DFT results

crystal & space group & system & theory & remark & result \\
\hline
amorphous Sc0.8Nb0.2O1.24N0.31 on 4H-SiC & - & - & r2SCAN with hybrid band edges & a learned potential made the glass & valence band offset (VBO, barrier for holes) 1.627 eV \\
BiCu$_{3}$FeO$_{12}$Sr$_{3}$Y$_{2}$ & Amm2 & - & r2SCAN & - & Curie point 260 K; magnetic transition temperature (MFA) 564 K; energy width of the spin-wave spectrum 400 meV \\
MnIn4SnSe8 & R3m & - & r2SCAN+rVV10 & - & formation enthalpy -0.65 eV/atom \\
MnSe$_{4}$SnZn & Imma & - & r2SCAN & - & C$_{44}$ 37.2 GPa; C$_{55}$ 33.7 GPa; C$_{66}$ 15.5 GPa \\
C$_{4}$Hf$_{8}$N$_{3}$O & R-3m & - & r2SCAN & - & formation enthalpy -1.65 eV/atom \\
Au$_{4}$Ga$_{2}$Sn$_{5}$ & C2/m & - & r2SCAN & - & hyperbolic spectral bandwidth Δ(ħω) 0.00 eV; mean interband ε″ (800–2500 nm) 73 \\
Ba$_{3}$Fe$_{2}$O$_{9}$Y & P3m1 & - & r2SCAN+U & - & E$_{hull}$ 8 meV atom⁻¹; density ρ 5.96 g/cc \\
Co$_{2}$In$_{2}$Ni & R3m & - & r2SCAN & - & wavenumber of the lowest-lying optical phonon at the Brillouin zone centre (negative if imaginary) 105.5 cm^-1 \\
K$_{2}$MnRbS$_{4}$ & I-42m & - & r2SCAN+rVV10 shifted to the HSE06 gap & - & computed onset energy in excess of the band gap E$_{g}$ 0.13 eV; direct absorption onset at α = 10 μm⁻¹ 2.15 eV; 589 nm absorption coefficient due to k-conserving transitions 4.2 per μm; ideal solar conversion efficiency of a 0.5 micron thick PV cell without phonon-assisted absorption 19.7 % \\
Pr2Ti2O5S2 & I4/mmm & - & r2SCAN & - & average electronic permittivity ε$_{el}$ 6.20 \\
Ni$_{6}$PdV & P4/mmm & - & r2SCAN & - & L* value 88; redness (a*) -1; b* (CIELAB color) 1; CIELAB chroma 2 \\
h-BN & - & As at an interstitial site & HSE06 & - & emission FWHM at 300 K for hole capture in charge state -1 0.63 eV \\
AlInO$_{3}$ & R3m & at 6 GPa & PBEsol & - & wavenumber of the lowest-lying optical phonon at the Brillouin zone centre (negative if imaginary) 184.7 cm^-1; directionally averaged lattice thermal conductivity κ$_{L}$ at 300 K 35.25 W/m-K; κ$_{lat}$ ⊥ c at 300 K 37.67 W/m-K; c-axis component of the lattice thermal conductivity tensor at 300 K 30.41 W/m-K; orientation-averaged phonon thermal conductivity at 300 K for isotopically pure material 35.32 W/m-K \\
Mn$_{0.5}$Fe$_{0.5}$Sn$_{2}$ & I4/mcm & random-alloy phase & r2SCAN & - & mean absolute spin magnetic moment within Fe atomic spheres 2.59 Bohr magnetons; mean absolute spin magnetic moment within Mn atomic spheres 3.49 Bohr magnetons \\
Au$_{8}$SiSn$_{2}$ & C2/m & - & r2SCAN & - & L* value 88; redness (a*) -1; b* (CIELAB color) 7; CIELAB chroma 7 \\
GeLaRh & P2$_{1}$/c & - & r2SCAN & - & lanthanum electric field gradient (V$_{zz}$) -6.89 ×10²¹ V/m²; quadrupole asymmetry parameter for lanthanum 0.77; modulus of the lanthanum nuclear quadrupole coupling e²Qq/h 34.3 MHz; highest-frequency La NQR line 6.89 MHz; rhodium electric field gradient (V$_{zz}$) 5.31 ×10²¹ V/m²; quadrupole asymmetry parameter for rhodium 0.74 \\
Ta4Nb3 & P6/mmm & -3.6% biaxial strain in the (0001) plane, other dimensions held & PBEsol & without LO-TO splitting & highest-frequency Γ mode without LO–TO splitting 373 cm^-1 \\
Cu$_{4}$KP$_{3}$ & R-3m & - & PBEsol & - & density of states within about 0.2 eV of the Fermi energy 0.447 states/eV per atom \\
AlMoSi & Fdd2 & - & r2SCAN & - & density of states at the Fermi level 0.54 per eV per atom \\
CLiO$_{7}$PZr & P2$_{1}$ & - & HSE06 & - & computed smallest direct gap 6.37 eV; computed E$_{g}$ (with SOC) 6.27 eV \\
fluorite-type NiSi$_{2}$ & - & +4.5% shear strain between [110] and [001] & MACE-MPA-0 (machine-learned potential) & - & wavenumber of the lowest-lying optical phonon at the Brillouin zone centre (negative if imaginary) 251.3 cm^-1 \\
CaBi2O4 & C2/c & O vacancy, site 8f at 0.1 0.06 0.28, in the growth that favours it most & r2SCAN with HSE06 band edges & further charges may be stable & formation energy in the +2 charge state with the Fermi level at the valence band maximum -3.05 eV; formation energy in the +1 charge state with the Fermi level at the valence band maximum -0.69 eV; formation energy in the 0 charge state with the Fermi level at the valence band maximum 1.76 eV \\
AlSb$_{16}$Si$_{7}$Zn$_{8}$ & I-4 & (102) slab & r2SCAN & - & specific surface energy 0.66 J/m² \\
Ni$_{4}$Sn$_{3}$Ti & I4/mmm & - & r2SCAN & - & density ρ 8.850 g/cc; mean nearest-neighbour distance 2.635 Å; unit-cell parameter a 4.448 Å; c 12.12 Å; mean first-shell distance ⟨R⟩ for the Sn site 2.852 Å \\